First-principles data

- HgCd₃Se₃Te [P3m1, trigonal]: GGA-PBEsol cell volume V (8 atoms) 237.7 Å³
- gamma-CuI [F-43m]: PET-MAD-S 1.6+D3(BJ) (machine-learned potential) unit cell volume (8 atoms) 212.8 Å³
- Mg7CuO8 [P4/mmm]: HSE volume of the unit cell (16 atoms) 148.8 Å³
- Hf₂SnS₃Se₃ [P3m1, trigonal]: LDA unit-cell volume 200.1 Å³, number of atoms in the cell 9
- TlHSe [P1̄, triclinic]: PET-MAD-S 1.6+D3(BJ) (machine-learned potential) conventional cell volume 155.9 Å³, number of atoms in the cell 6
- GaNbWS5 [P-1]: r²SCAN+rVV10 cell volume (Z = 4) 583.7 Å³
- niobium nitride Nb₃N [C222₁, orthorhombic]: r²SCAN cell volume V 239.7 Å³, number of formula units Z 4, volume per atom 14.98 Å³
- sodium calcium bromide Na₂Ca₃Br₈ [C2/m, monoclinic]: r²SCAN+rVV10 unit cell volume 814.8 Å³, number of formula units Z 2